Calculated properties

Task: estimate the r²SCAN result for AgAl2Ba2 (C2/c).
Answer: imaginary dielectric function ε_2 (interband only) at 3 eV 10 and imaginary dielectric function ε_2 (interband only) at 5 eV 3.7

Task: estimate the r²SCAN result for BMgY (Cmcm).
Answer: imaginary dielectric function ε_2 (interband only) at 0.5 eV 54, imaginary dielectric function ε_2 (interband only) at 0.75 eV 28, imaginary dielectric function ε_2 (interband only) at 1 eV 23, imaginary dielectric function ε_2 (interband only) at 1.25 eV 23, imaginary dielectric function ε_2 (interband only) at 1.5 eV 31 and imaginary dielectric function ε_2 (interband only) at 2 eV 16

Task: estimate the r²SCAN result for Ru3Ti2Zr (P4/mmm).
Answer: imaginary dielectric function ε_2 (interband only) at 3 eV 28 and imaginary dielectric function ε_2 (interband only) at 5 eV 16

Task: estimate the r²SCAN result for In2LaPt2 (I4/mmm).
Answer: imaginary dielectric function ε_2 (interband only) at 0.5 eV 71, imaginary dielectric function ε_2 (interband only) at 0.75 eV 41, imaginary dielectric function ε_2 (interband only) at 1 eV 20, imaginary dielectric function ε_2 (interband only) at 1.25 eV 16, imaginary dielectric function ε_2 (interband only) at 1.5 eV 10 and imaginary dielectric function ε_2 (interband only) at 2 eV 8.4

Q: What does r²SCAN give for ordered Hg0.2Cd0.8O (I4/m)?
A: The imaginary dielectric function ε_2 (interband only) at 0.5 eV is 0.98, the imaginary dielectric function ε_2 (interband only) at 0.75 eV is 0.19, the imaginary dielectric function ε_2 (interband only) at 1 eV is 0.07, the imaginary dielectric function ε_2 (interband only) at 1.25 eV is 0.06, the imaginary dielectric function ε_2 (interband only) at 1.5 eV is 0.38 and the imaginary dielectric function ε_2 (interband only) at 2 eV is 2.8.

Task: estimate the r²SCAN result for Al5Cu5Y2 (Pmmm).
Answer: imaginary dielectric function ε_2 (interband only) at 0.5 eV 36, imaginary dielectric function ε_2 (interband only) at 0.75 eV 18, imaginary dielectric function ε_2 (interband only) at 1 eV 15, imaginary dielectric function ε_2 (interband only) at 1.25 eV 16, imaginary dielectric function ε_2 (interband only) at 1.5 eV 19 and imaginary dielectric function ε_2 (interband only) at 2 eV 21

Q: What does r²SCAN give for NbAu4 (I4/mmm)?
A: The imaginary dielectric function ε_2 (interband only) at 3 eV is 15 and the imaginary dielectric function ε_2 (interband only) at 5 eV is 5.3.

Task: estimate the r²SCAN result for Ni6SbSn (Pmm2).
Answer: imaginary dielectric function ε_2 (interband only) at 0.5 eV 54, imaginary dielectric function ε_2 (interband only) at 0.75 eV 37, imaginary dielectric function ε_2 (interband only) at 1 eV 29, imaginary dielectric function ε_2 (interband only) at 1.25 eV 26, imaginary dielectric function ε_2 (interband only) at 1.5 eV 22 and imaginary dielectric function ε_2 (interband only) at 2 eV 14

Q: What does r²SCAN give for BaEu2O5Pt (P-4b2)?
A: The imaginary dielectric function ε_2 (interband only) at 0.5 eV is 13, the imaginary dielectric function ε_2 (interband only) at 0.75 eV is 5.3, the imaginary dielectric function ε_2 (interband only) at 1 eV is 2.7, the imaginary dielectric function ε_2 (interband only) at 1.25 eV is 2.1, the imaginary dielectric function ε_2 (interband only) at 1.5 eV is 1.2 and the imaginary dielectric function ε_2 (interband only) at 2 eV is 0.74.

Task: estimate the r²SCAN result for AsBaFGa (P4/nmm).
Answer: imaginary dielectric function ε_2 (interband only) at 0.5 eV 0.23, imaginary dielectric function ε_2 (interband only) at 0.75 eV 0.18, imaginary dielectric function ε_2 (interband only) at 1 eV 0.25, imaginary dielectric function ε_2 (interband only) at 1.25 eV 2.0, imaginary dielectric function ε_2 (interband only) at 1.5 eV 2.6 and imaginary dielectric function ε_2 (interband only) at 2 eV 8.0

Q: What does r²SCAN give for Mg7Zn2 (P-3m1)?
A: The imaginary dielectric function ε_2 (interband only) at 3 eV is 3.7 and the imaginary dielectric function ε_2 (interband only) at 5 eV is 0.65.

Q: What does r²SCAN give for Rb2LaF6 (P-62m)?
A: The imaginary dielectric function ε_2 (interband only) at 0.5 eV is 11, the imaginary dielectric function ε_2 (interband only) at 0.75 eV is 2.2, the imaginary dielectric function ε_2 (interband only) at 1 eV is 0.79, the imaginary dielectric function ε_2 (interband only) at 1.25 eV is 0.17, the imaginary dielectric function ε_2 (interband only) at 1.5 eV is 0.06 and the imaginary dielectric function ε_2 (interband only) at 2 eV is 0.14.

Q: What does r²SCAN give for Ga3Ir2Sc3 (P-62m)?
A: The imaginary dielectric function ε_2 (interband only) at 0.5 eV is 145, the imaginary dielectric function ε_2 (interband only) at 0.75 eV is 86, the imaginary dielectric function ε_2 (interband only) at 1 eV is 48, the imaginary dielectric function ε_2 (interband only) at 1.25 eV is 35, the imaginary dielectric function ε_2 (interband only) at 1.5 eV is 23 and the imaginary dielectric function ε_2 (interband only) at 2 eV is 16.

Q: What does r²SCAN give for Co2La6Mg (C2/m)?
A: The imaginary dielectric function ε_2 (interband only) at 0.5 eV is 92, the imaginary dielectric function ε_2 (interband only) at 0.75 eV is 58, the imaginary dielectric function ε_2 (interband only) at 1 eV is 44, the imaginary dielectric function ε_2 (interband only) at 1.25 eV is 33, the imaginary dielectric function ε_2 (interband only) at 1.5 eV is 26 and the imaginary dielectric function ε_2 (interband only) at 2 eV is 24.

Q: What does r²SCAN give for Hf4GePN2 (P-6m2)?
A: The imaginary dielectric function ε_2 (interband only) at 0.5 eV is 42, the imaginary dielectric function ε_2 (interband only) at 0.75 eV is 42, the imaginary dielectric function ε_2 (interband only) at 1 eV is 35, the imaginary dielectric function ε_2 (interband only) at 1.25 eV is 32, the imaginary dielectric function ε_2 (interband only) at 1.5 eV is 27 and the imaginary dielectric function ε_2 (interband only) at 2 eV is 21.

Task: estimate the r²SCAN result for A15 Nb3Pb (Pm-3n).
Answer: imaginary dielectric function ε_2 (interband only) at 0.5 eV 78, imaginary dielectric function ε_2 (interband only) at 0.75 eV 53, imaginary dielectric function ε_2 (interband only) at 1 eV 28, imaginary dielectric function ε_2 (interband only) at 1.25 eV 34, imaginary dielectric function ε_2 (interband only) at 1.5 eV 34 and imaginary dielectric function ε_2 (interband only) at 2 eV 26

Q: What does r²SCAN give for AgRhSr2 (P2_1/m)?
A: The imaginary dielectric function ε_2 (interband only) at 3 eV is 9.7 and the imaginary dielectric function ε_2 (interband only) at 5 eV is 2.3.

Task: estimate the r²SCAN result for Pd6SnTa (P4/mmm).
Answer: imaginary dielectric function ε_2 (interband only) at 3 eV 18 and imaginary dielectric function ε_2 (interband only) at 5 eV 7.1

Task: estimate the r²SCAN result for HfPd4Zn2Sn (P4/mmm).
Answer: imaginary dielectric function ε_2 (interband only) at 0.5 eV 50, imaginary dielectric function ε_2 (interband only) at 0.75 eV 31, imaginary dielectric function ε_2 (interband only) at 1 eV 19, imaginary dielectric function ε_2 (interband only) at 1.25 eV 20, imaginary dielectric function ε_2 (interband only) at 1.5 eV 15 and imaginary dielectric function ε_2 (interband only) at 2 eV 11

Q: What does r²SCAN give for BRuY (P-6m2)?
A: The imaginary dielectric function ε_2 (interband only) at 3 eV is 22 and the imaginary dielectric function ε_2 (interband only) at 5 eV is 6.9.

Task: estimate the r²SCAN result for Ru5V3 (Cmmm).
Answer: imaginary dielectric function ε_2 (interband only) at 3 eV 35 and imaginary dielectric function ε_2 (interband only) at 5 eV 9.9

Q: What does r²SCAN give for CuNiPtSn (F-43m)?
A: The imaginary dielectric function ε_2 (interband only) at 0.5 eV is 13, the imaginary dielectric function ε_2 (interband only) at 0.75 eV is 4.9, the imaginary dielectric function ε_2 (interband only) at 1 eV is 6.5, the imaginary dielectric function ε_2 (interband only) at 1.25 eV is 11, the imaginary dielectric function ε_2 (interband only) at 1.5 eV is 11 and the imaginary dielectric function ε_2 (interband only) at 2 eV is 12.

Q: What does r²SCAN give for AuGa2LaZn (I-4m2)?
A: The imaginary dielectric function ε_2 (interband only) at 0.5 eV is 39, the imaginary dielectric function ε_2 (interband only) at 0.75 eV is 27, the imaginary dielectric function ε_2 (interband only) at 1 eV is 22, the imaginary dielectric function ε_2 (interband only) at 1.25 eV is 20, the imaginary dielectric function ε_2 (interband only) at 1.5 eV is 15 and the imaginary dielectric function ε_2 (interband only) at 2 eV is 18.

Q: What does r²SCAN give for In5Sn6 (C2/m)?
A: The imaginary dielectric function ε_2 (interband only) at 0.5 eV is 153, the imaginary dielectric function ε_2 (interband only) at 0.75 eV is 121, the imaginary dielectric function ε_2 (interband only) at 1 eV is 82, the imaginary dielectric function ε_2 (interband only) at 1.25 eV is 67, the imaginary dielectric function ε_2 (interband only) at 1.5 eV is 49 and the imaginary dielectric function ε_2 (interband only) at 2 eV is 28.